- V3O5F (P21): r2SCAN+U shear modulus G 96.2 GPa, Young's modulus of elasticity 248 GPa, negative ratio of transverse to axial strain 0.29, mass per unit volume 4.54 g/cc, bulk modulus −V(∂P/∂V) 195 GPa, universal anisotropy index (5G_V/G_R + K_V/K_R − 6) 0.69